Computed values

We ran r2SCAN meta-GGA on Ag2Rh2TiS6 (space group C2/m) (remark: elastically unstable) and found that its elastic stiffness constant C$_{11}$ is 114 GPa, its elastic stiffness constant C$_{12}$ is 53.3 GPa, its elastic stiffness constant C$_{13}$ is 42.3 GPa, its elastic stiffness constant C$_{22}$ is 122 GPa, its elastic stiffness constant C$_{23}$ is 58.7 GPa and its elastic stiffness constant C$_{33}$ is 94.4 GPa.

When C$_{10}$H$_{21}$Br$_2$N$_3$ (space group P2$_1$) is calculated with r2SCAN+rVV10, the elastic stiffness constant C$_{11}$ is 18.2 GPa, the elastic stiffness constant C$_{12}$ is 10.0 GPa, the elastic stiffness constant C$_{13}$ is 8.3 GPa, the elastic stiffness constant C$_{22}$ is 19.5 GPa, the elastic stiffness constant C$_{23}$ is 8.0 GPa and the elastic stiffness constant C$_{33}$ is 14.7 GPa.

We ran r2SCAN meta-GGA on La$_5$Fe$_2$Bi (space group Fmmm) and found that its elastic stiffness constant C$_{44}$ is 29.3 GPa, its elastic stiffness constant C$_{55}$ is 23.8 GPa and its elastic stiffness constant C$_{66}$ is 22.1 GPa.

When Bi$_3$MnO$_7$ (space group Pm) is calculated with r2SCAN+U, the elastic stiffness constant C$_{44}$ is 54.3 GPa, the elastic stiffness constant C$_{55}$ is 42.9 GPa, the elastic stiffness constant C$_{66}$ is 56.7 GPa, the elastic stiffness constant C$_{15}$ is -2.6 GPa, the elastic stiffness constant C$_{25}$ is -16.2 GPa and the elastic stiffness constant C$_{35}$ is -9.9 GPa.